DFT results

We ran r2SCAN on monoclinic ScSeS (C2/m, #12) and found that its elastic constant (C44) is 27.5 GPa, its elastic constant (C55) is 19.0 GPa, its elastic constant (C66) is 23.7 GPa, its elastic constant (C15) is 15.4 GPa, its elastic constant (C25) is 0.9 GPa and its elastic constant (C35) is -9.0 GPa.
When triclinic C7H7N2NdO8 (P-1, #2) is calculated with r2SCAN+rVV10, the elastic constant (C45) is -7.1 GPa, the elastic constant (C46) is 0.7 GPa and the elastic constant (C56) is -7.5 GPa.
When tetragonal SrCa3S4 (P4/mmm, #123) is calculated with r2SCAN, the elastic constant (C11) is 109 GPa, the elastic constant (C12) is 43.3 GPa, the elastic constant (C13) is 22.4 GPa, the elastic constant (C33) is 131 GPa, the elastic constant (C44) is 33.2 GPa and the elastic constant (C66) is 54.1 GPa.
We ran r2SCAN on orthorhombic Y6Ag5Al (Cmmm, #65) and found that its elastic constant (C11) is 115 GPa, its elastic constant (C12) is 42.2 GPa, its elastic constant (C13) is 56.3 GPa, its elastic constant (C22) is 115 GPa, its elastic constant (C23) is 54.2 GPa and its elastic constant (C33) is 102 GPa.
When tetragonal TiCoAl2 (P4/mmm, #123) is calculated with r2SCAN, the elastic constant (C11) is 232 GPa, the elastic constant (C12) is 71.1 GPa, the elastic constant (C13) is 93.5 GPa, the elastic constant (C33) is 176 GPa, the elastic constant (C44) is 131 GPa and the elastic constant (C66) is 102 GPa.
We ran r2SCAN+rVV10 on triclinic C18H18N4NiO6 (P-1, #2) and found that its elastic constant (C24) is -2.6 GPa, its elastic constant (C25) is -0.2 GPa, its elastic constant (C26) is 18.3 GPa, its elastic constant (C34) is -4.3 GPa, its elastic constant (C35) is -4.5 GPa and its elastic constant (C36) is -6.6 GPa.
We ran r2SCAN+rVV10 on monoclinic Ba3GaAs (C2/m, #12) (remark: elastically unstable) and found that its elastic constant (C46) is -8.1 GPa.
We ran r2SCAN on BaZnTe2O7 (Ama2) and found that its elastic constant (C44) is 28.0 GPa, its elastic constant (C55) is 37.9 GPa and its elastic constant (C66) is 30.7 GPa.
When orthorhombic PdSnS (Pca21, #29) is calculated with r2SCAN, the elastic constant (C44) is 38.9 GPa, the elastic constant (C55) is 45.6 GPa and the elastic constant (C66) is 41.1 GPa.
When orthorhombic CaMg2VF8 (Cmmm, #65) is calculated with r2SCAN+U, the elastic constant (C44) is 23.4 GPa, the elastic constant (C55) is 57.3 GPa and the elastic constant (C66) is 13.4 GPa.
We ran r2SCAN on ZrAgInSn (Pmmm) and found that its elastic constant (C11) is 155 GPa, its elastic constant (C12) is 73.5 GPa, its elastic constant (C13) is 64.6 GPa, its elastic constant (C22) is 145 GPa, its elastic constant (C23) is 72.9 GPa and its elastic constant (C33) is 134 GPa.
When Zr2TiRu3 (P4/mmm) is calculated with r2SCAN, the elastic constant (C11) is 381 GPa, the elastic constant (C12) is 106 GPa, the elastic constant (C13) is 116 GPa, the elastic constant (C33) is 381 GPa, the elastic constant (C44) is 71.7 GPa and the elastic constant (C66) is 72.6 GPa.